Computed values

We ran r2SCAN meta-GGA on Sc2ZnGe2 (P4/mbm, tetragonal) and found that its hull distance is 19 meV/atom, its cohesive energy per atom is 4.17 eV atom⁻¹, its DOS at the Fermi level is 0.33 per eV per atom, its Sommerfeld constant without mass enhancement is 3.95 mJ/(mol K²) and its ρ is 5.51 g cm⁻³.

We ran r2SCAN meta-GGA on La7Pd5In6Ge3 (P-6) and found that its hull distance is 0.0 meV/atom, its cohesive energy per atom is 4.43 eV atom⁻¹, its DOS at the Fermi level is 0.55 per eV per atom, its Sommerfeld constant without mass enhancement is 27.1 mJ/(mol K²) and its ρ is 7.72 g cm⁻³.